According to GGA-PBE, SnSi4 (Cm) has a unit cell volume (20 atoms) of 461.4 Å³.
According to SevenNet-0 (machine-learned potential), SnGe2SiO8 (P3) has a unit cell volume (12 atoms) of 228.8 Å³.
At the GGA-PBE level, EuMoO3 (Pm-3m) shows a unit cell volume (Z = 1) of 63.55 Å³.
At the GGA-PBE level, FeBSe3 (R-3c) (remark: doubtful) shows a unit cell volume (hexagonal axes) of 505.2 Å³ and a number of atoms in the cell of 30.